DFT-r2SCAN gives Ta2Nb2In (C2/m, No. 12) a shortest Ta–Nb bond length of 2.72 angstrom and a d_NN(In–In) of 2.89 angstrom.